First-principles data

LiGaGe₂N₄ [I-4] (temperature: 300) was studied in r²SCAN, where its κ_L,c(300 K) from DFT (r2SCAN) + phonon BTE equals 83.35 W/(m K) and its lattice thermal conductivity enhancement on isotopic purification at 300 K (r2SCAN) equals 13.3 %.
Within r2SCAN+rVV10, Au₂SbAsTe₂ [Cc] (temperature: 300) is found to have a κ_L,c(300 K) from DFT (r2SCAN) + phonon BTE of 3.20 W/(m K).
Pd₂SeI₂ [P4₁2₁2] (temperature: 300) was studied in r²SCAN, where its κ_L,c(300 K) from DFT (r2SCAN) + phonon BTE equals 0.72 W/(m K).
TlPb₄LaSe₆ [I4₁/amd] (temperature: 300) was studied in r2SCAN+rVV10, where its κ_L,c(300 K) from DFT (r2SCAN) + phonon BTE equals 0.80 W/(m K).